Calculated properties

formula & symmetry & case & theory & remark & result \\
\hline
amorphous Al39Ta31Ti30 oxide & - & - & r²SCAN+rVV10 & a learned potential made the glass & electronic dielectric constant 4.05; relative permittivity εr (static) 16.5 \\
Tl3SbS3 & P213 & temperature: 300 & Boltzmann equation in PET-MAD, on a structure that the potential relaxed and DFT didn't & - & mean relative phonon linewidth at 300 K (BTE, machine-learning potential) 8.80 % \\
TaRh5 & Cmmm, #65 & - & SG4 & - & near-Fermi-level density of states (DOS, window half-width ≈ 0.2 eV) 0.812 states/eV per atom \\
alpha-Mg2SiO4 & - & silicon interstitial (Si_i) & DD-RSH-CAM & further charges may be stable & E(2+/4+) - E_VBM 4.86 eV; E_CBM - E(2+/4+) 4.26 eV; E(+/2+) - E_VBM 6.60 eV; E_CBM - E(+/2+) 2.51 eV; E(0/+) - E_VBM 6.89 eV; donor ionization energy (0/+) 2.22 eV \\
SnS monolayer on an As(0001) electrode & - & - & r²SCAN+rVV10 with HSE06 band edges & this method failed a lab check: a barrier's change between two contacts, against spectra & φBn 1.19 eV; φBp 0.948 eV \\
m-HfO2 & - & barium–sulfur complex (Ba_Hf–S_O) & hybrid DFT (HSE06) & - & metastable acceptor ionization energy (-/0) 3.18 eV; metastable E_CBM - E(-/0) 2.50 eV; metastable E(2-/-) - E_VBM 2.33 eV; metastable E_CBM - E(2-/-) 3.36 eV \\
BaCe(PO4)2 & C2/c, #15 & - & r²SCAN shifted to the HSE06 gap & - & absorption threshold for vertical transitions at α = 1 μm⁻¹ 3.19 eV; theoretical optical absorption onset relative to Eg 0.08 eV; absorption threshold for vertical transitions at α = 10 μm⁻¹ 3.35 eV; optical absorption coefficient for vertical transitions at a wavelength of 589 nm 0.00 per μm; limiting efficiency of a 0.5-micrometre-thick solar cell based on the direct absorption spectrum 2.9 % \\
La3Pt8Al & R3m, #160 & - & DFT (r2SCAN) & - & number of 3p electrons per aluminum atom in filled states 1.8; normalized first moment of the occupied Al 3p projected density of states about EF -3.51 eV \\